At the DFT-r2SCAN level, orthorhombic MgAlH5 (space group C2221) shows a cell volume of 248.9 Å³, a number of formula units Z of 4 and a volume per atom of 8.890 Å³.
According to r2SCANh, triclinic NaTl7U2O10 (space group P1) has a unit-cell volume (20 atoms) of 387.0 Å³.
According to r2SCAN+rVV10, Tl2Pb3NpSe6 (space group C2/m) has a unit-cell volume (Z = 2) of 711.1 Å³ and a volume per atom of 29.63 Å³.
According to DFT-r2SCAN, orthorhombic Sc5Re2C7 (space group Cmmm) has a conventional cell volume of 341.3 Å³ and a number of formula units Z of 2.
At the MEAM (force field) level, B2 NiTi shows a unit cell volume (Z = 1) of 26.13 Å³.
At the DFT-r2SCAN level, tetragonal Ac5GaTe4 (space group I4/m) shows a volume of the unit cell of 755.8 Å³ and a number of atoms in the cell of 20.
According to DFT-HSE06, CdZn4Se2Te3 (space group R3m) has a unit cell volume (hexagonal axes, 30 atoms) of 833.3 Å³.
At the DFT-r2SCAN level, tetragonal PrRu2Si2 (space group I4/mmm) shows a cell volume of 174.9 Å³ and a number of atoms in the cell of 10.